Crystal; Symmetry; Theory; Constant-volume specific heat capacity at 298 K [kJ/(kg K)]
AgInTe2; I-42d; r2SCAN+rVV10; 0.203
BaNb2O6; C2/m; DFT (r2SCAN); 0.412
Te2Se; R3m; r2SCAN+rVV10; 0.219
MgCdGe2P4; I-4; DFT (r2SCAN); 0.432
Gd2HfO5; Pnma; DFT (r2SCAN); 0.279
LiCrBr4; P2/m; r2SCAN+U+rVV10; 0.372
RbBa2(N3)5; P2/c; DFT (r2SCAN); 0.547
fergusonite YNbO4; C2/c; DFT (r2SCAN); 0.460
ScMoO4F; C2/m; DFT (r2SCAN); 0.590
Zn2Al2S5; P21; DFT (r2SCAN); 0.562
Ag6SbAsS6; R3; DFT (r2SCAN); 0.316
Cs2NaBi; P63/mmc; r2SCAN+rVV10; 0.198